Simulation summary

1. PtNiPd₈ (Cmmm): HSE06 hybrid DFT density of states N(E) averaged over approximately E_F ± 0.4 eV 0.595 states/eV per atom, spin polarization near the Fermi level -58.49 %, maximum spin magnetic moment on a single atom 1.457 Bohr magnetons
2. Zr₅C₄N (C2/m): DFT-LDA density of states N(E) averaged over approximately E_F ± 0.4 eV 0.184 states/eV per atom
3. CuHfO3 (R3c): mBEEF density of states N(E) averaged over approximately E_F ± 0.4 eV 0.327 states/eV per atom, spin polarization near the Fermi level -97.95 %, maximum spin magnetic moment on a single atom 0.644 Bohr magnetons
4. Zn₄YMg₈ (I4/mmm), copper atom occupying a magnesium lattice site (14-fold site), substitution level 1/32: DFT (PBEsol) density of states N(E) averaged over approximately E_F ± 0.4 eV 0.351 states/eV per atom
5. Nb₃TiSi₂Sn₂ (P3̄m1), ordering with P3̄m1 symmetry, 20% of pairs unlike: M06-SX density of states N(E) averaged over approximately E_F ± 0.4 eV 0.317 states/eV per atom
6. fluorite-type Sn₂Pt, calcium atom occupying a platinum lattice site, substitution level 1/8: r2SCAN meta-GGA density of states N(E) averaged over approximately E_F ± 0.4 eV 0.376 states/eV per atom
7. In₂TiZr₃Hf₂ (Fmmm): vdW-DF-cx density of states N(E) averaged over approximately E_F ± 0.4 eV 1.004 states/eV per atom
8. ScY₂N₂ (Cm): DFT-LDA density of states N(E) averaged over approximately E_F ± 0.4 eV 0.464 states/eV per atom